- tetragonal Pt2HfO6 (space group P42/mnm): DFT-r2SCAN cell volume (18 atoms) 207.0 Å³
- HgCdSSe (space group Pmm2): DFT-PBE cell volume V 113.6 Å³, number of atoms in the cell 4, volume per atom 28.40 Å³
- monoclinic Rb2PbI4 (space group C2/m): DFT-HSE06 volume of the unit cell (Z = 2) 664.9 Å³
- monoclinic PbCu2MgSnTe4 (space group Cm): r2SCAN+rVV10 unit cell volume 994.7 Å³, number of formula units Z 4
- BaCa3Pd (space group Pm-3m): DFT-r2SCAN unit cell volume 195.5 Å³, number of atoms in the cell 5
- monoclinic yttrium tantalate (YTaO4) (space group P21): SevenNet-0 (machine-learned potential) unit cell volume (12 atoms) 147.0 Å³
- Ta24W7Ga (space group Fm-3m): DFT-r2SCAN volume of the unit cell 2220 Å³, number of formula units Z 4
- ZnSe (space group Pmmn): DFT-r2SCAN unit cell volume (Z = 6) 295.5 Å³, volume per atom 24.62 Å³
- orthorhombic ZrPdAu (space group Cmcm): DFT-r2SCAN unit-cell volume 215.2 Å³, number of formula units Z 4
- Pb2CdBeTe4 (space group P3m1): DFT-HSE06 unit cell volume 292.3 Å³, number of atoms in the cell 8, volume per atom 36.54 Å³
- alpha-quartz silicon dioxide (space group P3221): DFT-PBEsol cell volume (9 atoms) 108.7 Å³
- Mn2FeSb (space group F-43m): MACE-MPA-0 (machine-learned potential) conventional cell volume (16 atoms) 217.2 Å³